Simulation summary

Bi2Pt3Se2 in I2_13, no. 199, positive charge carriers (holes) by r2SCAN with spin–orbit coupling (remark: The undoped crystal's own electrons and holes change the coefficient by 10 μV/K or more up to 10²¹ per cm³ at 300 K, up to 10²¹ at 600 K and up to 10²¹ at 900 K, and the second set's often at heavier doping and lower temperature too. Those values, of which some even have their sign reversed, hang on the overlap, and on giving electrons and holes the same relaxation time. r2SCAN can close a real gap. HSE06 gives these bands no gap) → thermopower at 300 K for a doping level of 1e+18 cm⁻³ -7 μV/K, thermopower at 300 K for a doping level of 1e+19 cm⁻³ -7 μV/K, thermopower at 300 K for a doping level of 1e+20 cm⁻³ -7 μV/K, thermopower at 300 K for a doping level of 1e+21 cm⁻³ -7 μV/K
SnCdCu2Se2S2 in C2, no. 5, free carriers (electrons) by r2SCAN with spin–orbit coupling (remark: The undoped crystal's own electrons and holes change the coefficient by 10 μV/K or more up to 10¹⁸ per cm³ at 600 K and up to 10¹⁹ at 900 K, and the second set's often at heavier doping and lower temperature too. Those values hang on the gap, and on giving electrons and holes the same relaxation time. r2SCAN usually makes a gap too narrow. HSE06 gives these bands a gap of 0.83 eV) → thermopower at 300 K for a doping level of 1e+18 cm⁻³ -132 μV/K, thermopower at 300 K for a doping level of 1e+19 cm⁻³ -57 μV/K